Formula & Symmetry & Theory & Result \\
\hline
Rb3CuMn2Br9 & P-3m1 & r2SCAN+U+rVV10 & main component Vzz of the EFG tensor at Cu 0.11 ×10²¹ V/m²; asymmetry parameter of the electric field gradient at Cu 0.00; Cu quadrupolar coupling constant CQ (absolute value) 0.597 MHz; highest ν_NQR(Cu) 0.298 MHz; main component Vzz of the EFG tensor at Mn -0.08 ×10²¹ V/m²; asymmetry parameter of the electric field gradient at Mn 0.00 \\
Eu2CdZn & P4/mmm & r2SCAN meta-GGA & main component Vzz of the EFG tensor at Eu -1.30 ×10²¹ V/m²; asymmetry parameter of the electric field gradient at Eu 0.00; Eu quadrupolar coupling constant CQ (absolute value) 28.4 MHz; highest ν_NQR(Eu) 8.52 MHz; main component Vzz of the EFG tensor at Cd -1.53 ×10²¹ V/m²; asymmetry parameter of the electric field gradient at Cd 0.00 \\
Ni8Ga2Si & C2/m & r2SCAN meta-GGA & main component Vzz of the EFG tensor at Ga -3.26 ×10²¹ V/m²; asymmetry parameter of the electric field gradient at Ga 0.64; Ga quadrupolar coupling constant CQ (absolute value) 13.5 MHz; highest ν_NQR(Ga) 7.20 MHz; main component Vzz of the EFG tensor at Si -1.41 ×10²¹ V/m²; asymmetry parameter of the electric field gradient at Si 0.48 \\
BaCoRuGe2 & I-4m2 & r2SCAN meta-GGA & main component Vzz of the EFG tensor at Ba -13.9 ×10²¹ V/m²; asymmetry parameter of the electric field gradient at Ba 0.01; Ba quadrupolar coupling constant CQ (absolute value) 79.3 MHz; highest ν_NQR(Ba) 39.7 MHz; main component Vzz of the EFG tensor at Co -0.83 ×10²¹ V/m²; asymmetry parameter of the electric field gradient at Co 0.28 \\
LuCo2CmO6 & Pmc2_1 & r2SCAN+U & main component Vzz of the EFG tensor at Lu -14.6 ×10²¹ V/m²; asymmetry parameter of the electric field gradient at Lu 0.13; Lu quadrupolar coupling constant CQ (absolute value) 1229 MHz; highest ν_NQR(Lu) 263 MHz; main component Vzz of the EFG tensor at Co -1.65 ×10²¹ V/m²; asymmetry parameter of the electric field gradient at Co 0.85 \\
FeRu2(CO)6Cl6·3H2O & P-1 & r2SCAN+U+rVV10 & main component Vzz of the EFG tensor at Fe 17.9 ×10²¹ V/m²; asymmetry parameter of the electric field gradient at Fe 0.09 \\
In2Ga3As3S3 & Pmm2 & r2SCAN+rVV10 & main component Vzz of the EFG tensor at In -9.83 ×10²¹ V/m²; asymmetry parameter of the electric field gradient at In 0.37; In quadrupolar coupling constant CQ (absolute value) 183 MHz; highest ν_NQR(In) 30.2 MHz \\
Y2Au6In & C2/m & r2SCAN meta-GGA & main component Vzz of the EFG tensor at Y -2.75 ×10²¹ V/m²; asymmetry parameter of the electric field gradient at Y 0.23; main component Vzz of the EFG tensor at In -2.55 ×10²¹ V/m²; asymmetry parameter of the electric field gradient at In 0.82; In quadrupolar coupling constant CQ (absolute value) 47.6 MHz; highest ν_NQR(In) 7.49 MHz \\
LaMnFeSi2 & I-4m2 & r2SCAN meta-GGA & main component Vzz of the EFG tensor at La -2.70 ×10²¹ V/m²; asymmetry parameter of the electric field gradient at La 0.68; La quadrupolar coupling constant CQ (absolute value) 13.4 MHz; highest ν_NQR(La) 2.74 MHz; main component Vzz of the EFG tensor at Mn 0.79 ×10²¹ V/m²; asymmetry parameter of the electric field gradient at Mn 0.77 \\
Mn5FeCo4 & P4/mmm & r2SCAN meta-GGA & main component Vzz of the EFG tensor at Fe -2.86 ×10²¹ V/m²; asymmetry parameter of the electric field gradient at Fe 0.00 \\
HfZr2Bi & I-4 & r2SCAN meta-GGA & main component Vzz of the EFG tensor at Hf -16.3 ×10²¹ V/m²; asymmetry parameter of the electric field gradient at Hf 0.45; Hf quadrupolar coupling constant CQ (absolute value) 1328 MHz; highest ν_NQR(Hf) 279 MHz; main component Vzz of the EFG tensor at Bi 15.2 ×10²¹ V/m²; asymmetry parameter of the electric field gradient at Bi 0.15 \\
Rh3PdGa2 & Pmc2_1 & r2SCAN meta-GGA & main component Vzz of the EFG tensor at Pd -3.60 ×10²¹ V/m²; asymmetry parameter of the electric field gradient at Pd 0.20; Pd quadrupolar coupling constant CQ (absolute value) 57.4 MHz; highest ν_NQR(Pd) 17.1 MHz \\